r2SCAN with spin–orbit coupling gives Sc(NH3)2Cl3 (P-1) a valence-band spin splitting Δ_v of 0.00 meV, a valence-band spin-splitting constant of 0.00 eV Å, a spin-splitting energy ΔE (CB) of 0.00 meV and a conduction band spin splitting parameter α_c of 0.00 eV Å.

r2SCAN gives Li2TiOS2 (P21/c, #14) an energy offset between the first and second valence bands of 0.00 eV.

r2SCAN predicts that Cu2C5NH4SCl (Pc, #7) has a C11 of 40.6 GPa, a C12 of 16.9 GPa, a C13 of 18.6 GPa, a C22 of 95.2 GPa, a C23 of 19.6 GPa and a C33 of 29.8 GPa.

DSH predicts that GeC (P3m1, #156) (on the lattice of SiC) has a calculated direct band gap of 4.762 eV.

PBEsol gives Li3YPt2In2 (R3m, #160) a ρ of 8.66 g/cm^3, an E_compound − E_competing phases of 26 meV atom⁻¹ and a density of states at the Fermi level of 0.45 per eV per atom.

r2SCAN+U and HSE06 gives LiFePO4 (Pnma) a band center of the strongest IR absorption of 929 cm^-1, an IR intensity of the most intense mode of 978 km/mol, a total IR intensity of 4388 km/mol and a largest ω_LO among the polar modes of 1169 cm^-1.

r2SCAN gives CrPd5Cu2 (I4/mmm, #139) (on the lattice of CrNi5Cu2) a C13 of 466.7 GPa, a C33 of 601.4 GPa, a C44 of 224.2 GPa, a largest atomic spin magnetic moment of 2.678 μB, a Voigt-Reuss-Hill Poisson ratio ν_VRH of 0.366 and a polycrystalline P-wave velocity of 7.391 km/s.

AM05 gives HfV2C2 (R-3m, #166) a volume per atom of 11.3 Å³/atom.

r2SCAN predicts that La3Ru2Sn3 (C2/m) has an unscreened Drude plasma frequency ħω_p of 2.85 eV, a minimum unscreened plasma energy over polarizations of 2.32 eV, a lowest plasmon frequency of 13.01 eV, a solar absorptance of an opaque sample of 45 %, a T_vis of a 10 nm film of 23 % and a bandwidth of hyperbolic dispersion of 0.00 eV.

r2SCAN predicts that Ta36HgSi17C18 (P-6m2, #187) has an enthalpy of formation of -0.55 eV/atom.

SevenNet-l3i5 (machine-learned potential) gives Nb7Ni (R-3m, #166) (remark: without LO-TO splitting) a highest optical phonon frequency at Γ of 231 cm^-1.

r2SCAN gives Fe4Pt5Zn (P4/mmm) a Fe 3d PDOS at E_F (states/eV/Fe atom) of 0.82, a Pt 5d PDOS at E_F (states/eV/Pt atom) of 0.23 and a Zn 3d PDOS at E_F (states/eV/Zn atom) of 0.008.

r2SCAN with HSE06 band edges gives Ba_{i} in BaAu2O4 (I41/a, #88) (remark: further charges may be stable) a (2+/0) CTL above the VBM of 1.53 eV and a (2+/0) CTL below the CBM of 1.56 eV.

r2SCAN+rVV10 predicts that BaPbCdBr6 (P-31c, #163) has a barium electric field gradient (V_zz) of 1.04 ×10²¹ V/m², a Ba quadrupolar asymmetry parameter η_Q of 0.00, a magnitude of e²qQ/h at the Ba site of 5.91 MHz, a highest ν_NQR(Ba) of 2.95 MHz, a lead electric field gradient (V_zz) of 3.54 ×10²¹ V/m² and a Pb quadrupolar asymmetry parameter η_Q of 0.00.

r2SCAN+rVV10 predicts that a sheet of PdTa2Te6 (C2/m) (1 layer) has a cleaving energy of 0.37 J/m².

PBE0-1/3 gives Li2GeSSe2 (Cmc21) (remark: without LO-TO splitting) a highest optical phonon frequency at Γ of 371 cm^-1.

r2SCANh gives Rb2HfGe3O9 (P63/m, #176) a calculated E_gap of 5.36 eV.

HISS predicts that SmLa2O4Br (P4/mmm, #123) has a largest atomic spin magnetic moment of 4.960 μB.

r2SCAN with HSE06 band edges predicts that Cu_{i} in MgCuAs (P4/nmm, #129) has a (+/0) CTL above the VBM of 0.22 eV and a (+/0) CTL below the CBM of 0.01 eV.

r2SCAN+rVV10 gives AuAlS2 (Cmme) an Al–S nearest-neighbor distance of 2.27 angstrom and an Au–S nearest-neighbor distance of 2.30 angstrom.

r2SCAN gives Zr2MnFe (Fm-3m, #225) a Zr 4d PDOS at E_F (states/eV/Zr atom) of 0.87, a Mn 3d PDOS at E_F (states/eV/Mn atom) of 1.06 and a Fe 3d PDOS at E_F (states/eV/Fe atom) of 0.65.

r2SCAN gives Sc6Ge2Te3Se (C2/m, #12) a Sc–Ge nearest-neighbor distance of 2.66 angstrom, a Sc–Se nearest-neighbor distance of 2.77 angstrom and a Sc–Te nearest-neighbor distance of 2.95 angstrom.

MACE-MPA-0 (machine-learned potential) predicts that Rh2AlSi2 (P-3m1) (on the lattice of Ni2AlSi2) (remark: without LO-TO splitting) has a highest optical phonon frequency at Γ of 530 cm^-1.

r2SCAN+D4 predicts that beta-GaSe has an interlayer sliding barrier of 1.12 meV/Å² and an interlayer slip barrier (harder-to-shear interface if there are two) of 1.12 meV/Å².